DFT results

With DFT (r2SCAN), we obtain for In4Fe (space group Im-3m) a volume of the unit cell of 225.1 Å³ and a number of atoms in the cell of 10.

Calculations on Zn7Ag2Ca3 (space group R-3m) with DFT (r2SCAN) yield a unit cell volume (hexagonal axes, 36 atoms) of 681.9 Å³.

With hybrid DFT (HSE06), we obtain for Re2NiSn3 (space group Cmmm) a cell volume V (Z = 2) of 229.9 Å³.

With DFT (r2SCAN), we obtain for Ir5Sr (space group P6/mmm) a cell volume (6 atoms) of 106.8 Å³ and a volume per atom of 17.80 Å³.

Calculations on Cu2Mg2Ca (space group P4/mmm) with DFT (r2SCAN) yield a volume of the conventional unit cell of 102.4 Å³ and a number of formula units Z of 1.

With r²SCAN+rVV10, we obtain for SrK8Po6 (space group I-42m) a unit cell volume (30 atoms) of 1206 Å³.

Calculations on KBO2 (space group I-42d) with hybrid DFT (HSE06) yield a unit cell volume of 159.7 Å³, a number of atoms in the cell of 16 and a volume per atom of 9.980 Å³.

Calculations on Ta3Y8PbO21 (space group C2) with r²SCANh yield a conventional cell volume of 1761 Å³ and a number of formula units Z of 4.

Calculations on Al3GaP2Sb2 (space group R3m) with DFT (r2SCAN) yield a unit-cell volume (hexagonal axes) of 593.6 Å³ and a number of formula units Z of 3.

Calculations on lanthanum dititanate pyrochlore with CHGNet 0.3.0 (machine-learned potential) yield a unit cell volume of 1152 Å³, a number of atoms in the cell of 88 and a volume per atom of 13.10 Å³.

Calculations on Fe3Ni (space group R-3m) with DFT (PBEsol) yield a unit cell volume (hexagonal axes) of 132.2 Å³ and a number of formula units Z of 3.

Calculations on D022 vanadium trialuminide with DFT (PBEsol) yield a cell volume V of 115.4 Å³, a number of formula units Z of 2 and a volume per atom of 14.42 Å³.

Calculations on As2S3O12 (space group P2_1/c) with HSE06+D3 yield a conventional cell volume (68 atoms) of 938.4 Å³.

With DFT (PBEsol), we obtain for GaNiGd (space group P-62m) a cell volume of 156.8 Å³ and a number of formula units Z of 3.

Calculations on InAlN2 (space group I-42d) with r²SCAN+rVV10 yield a conventional cell volume of 202.2 Å³ and a number of atoms in the cell of 16.

With PW91, we obtain for NbTa2ZrN4 (space group P2/m) a unit-cell volume of 89.22 Å³ and a number of atoms in the cell of 8.

With r²SCAN+rVV10, we obtain for HgTlSeS (space group C2) a unit-cell volume of 453.9 Å³ and a number of formula units Z of 4.

With DFT (r2SCAN), we obtain for TaZrN3 (space group R3c) a conventional cell volume (hexagonal axes) of 363.6 Å³ and a number of formula units Z of 6.

Calculations on RhSc2Lu4O12 (space group P1) with MACE-MPA-0 (machine-learned potential) yield a volume of the conventional unit cell (Z = 1) of 236.0 Å³.

With HSE12s, we obtain for Sc5GeSeS4 (space group C2/m) a conventional cell volume (Z = 2) of 444.0 Å³.

Calculations on Sn4CSi3 (space group Amm2) with DFT (PBEsol) yield a volume of the unit cell (16 atoms) of 384.0 Å³ and a volume per atom of 24.00 Å³.

Calculations on Pb4SSe2Te (space group C2/m) with DFT (PBEsol) yield a volume of the conventional unit cell of 459.4 Å³ and a number of atoms in the cell of 16.

Calculations on Cu10ScSr (space group P6/mmm) with PET-OMat-S (machine-learned potential) yield a unit cell volume of 179.7 Å³ and a number of formula units Z of 1.

Calculations on CuCl2 (copper dichloride) (space group R-3m) with PBE+D4 yield a volume of the conventional unit cell (hexagonal axes) of 177.2 Å³, a number of atoms in the cell of 9 and a volume per atom of 19.69 Å³.